DFT results

- orthorhombic MoAg2 (Immm): BLYP D(E) averaged from about 0.2 eV below to about 0.2 eV above EF 0.999 states/eV per atom, average Fermi velocity 3.025 10⁵ m/s, spin polarisation of the electronic states near the Fermi level 30.38 %, maximum atom-resolved spin moment 0.588 μB
- trigonal PdAuGaSb (P3m1): GGA-PBEsol D(E) averaged from about 0.2 eV below to about 0.2 eV above EF 0.341 states/eV per atom, average Fermi velocity 8.461 10⁵ m/s, orientationally averaged unscreened plasma frequency 6.186 eV, ab-plane unscreened plasma frequency 6.487 eV, intraband plasma energy for polarisation parallel to the c axis 5.537 eV, (ρλ)_avg over directions 12.41 10⁻¹⁶ Ω m²
- tetragonal TaCoNiAl (P4mm), cell parameters taken from TaRuNiAl: r²SCAN D(E) averaged from about 0.2 eV below to about 0.2 eV above EF 0.451 states/eV per atom, average Fermi velocity 4.491 10⁵ m/s, spin polarisation of the electronic states near the Fermi level 17.34 %, maximum atom-resolved spin moment 1.539 μB
- rock-salt lanthanum monotelluride, -4.5% equibiaxial strain in (111), other strain components zero: WC D(E) averaged from about 0.2 eV below to about 0.2 eV above EF 0.592 states/eV per atom, average Fermi velocity 7.125 10⁵ m/s